r²SCAN gives Zn<sub>2</sub>PbRb<sub>2</sub>S<sub>4</sub> (space group C2/m) a hole mass (harmonic mean over directions) of 1.135 m_e and a highest zone-centre vibration of the computed cell of 322.3 cm⁻¹. MACE-MPA-0 (machine-learned potential) gives AgNi<sub>2</sub>Cr (space group P4/mmm) (at a pressure of 10 GPa) a lowest optical phonon at the zone centre (negative if imaginary) of 104.2 cm⁻¹. r²SCAN predicts that VMgCuO<sub>4</sub> (space group Cmcm) has a gap slope with pressure of 12.5 meV/GPa, a theoretical gap slope with log volume of -1.62 eV, a theoretical least direct gap slope with log volume of -2.04 eV and a hydrostatic bulk modulus of 130 GPa. r2SCAN+rVV10 gives C<sub>3</sub>H<sub>5</sub>BrN<sub>2</sub>O (space group P2<sub>1</sub>/c) a bulk over shear modulus of 2.60, a longitudinal sound speed of 3.35 km/s, a transverse sound speed of 1.69 km/s, a mean sound speed of 1.89 km/s, a Debye temperature of 254 K and a minimum lattice thermal conductivity of 0.76 W/(m K). HSE gives PbBa<sub>2</sub>O<sub>3</sub> (space group P2<sub>1</sub>/c) a theoretical least direct gap of 3.52 eV. r2SCAN+rVV10 gives C<sub>16</sub>H<sub>12</sub>N<sub>2</sub>NiO<sub>5</sub> (space group P-1) a formation energy of -0.31 eV/atom. r2SCAN + SOC predicts that CuLaBaSe<sub>3</sub> (space group Cmcm) has a undoped Seebeck coefficient (a, 900 K) of -504 μV/K, a undoped Seebeck coefficient (b, 900 K) of -427 μV/K and a undoped Seebeck coefficient (c, 900 K) of -445 μV/K. r2SCAN+rVV10 with HSE06 band edges predicts that the point defect V<sub>Sb</sub> in ordered GaSb<sub>0.75</sub>As<sub>0.25</sub> (space group P-43m) (defect formation energy minimized over growth conditions) has a formation energy with Fermi level in mid gap of 2.73 eV. r2SCAN, against HSE06's band edges predicts that interstitial H in B4As3P (space group Pmn21) has a defect's donor level, below the conduction-band bottom of 1.14 eV, a defect's acceptor level, above the valence-band top of 0.59 eV, a defect's deepest level, from the nearer band edge of 0.59 eV and a formation energy of interstitial H⁺ at the valence-band top of 2.63 eV. r²SCAN gives Ag<sub>3</sub>As<sub>11</sub> (space group Cm) ((001) plane strained biaxially by -2%) a lowest optical phonon at the zone centre (negative if imaginary) of 35.23 cm⁻¹. r2SCAN+U predicts that angelellite (Fe4O3(AsO4)2) (space group P-1) has a net magnetic moment of 0.00 μB/atom. r2SCAN+rVV10 predicts that P6<sub>3</sub>/mmc WSe<sub>2</sub>(0001) deposited on I4/mmm Bi<sub>2</sub>O<sub>2</sub>Se(112) has a work of separation of 0.39 J/m², a shortest distance across of 3.36 Å and an interface dipole of -0.02 eV.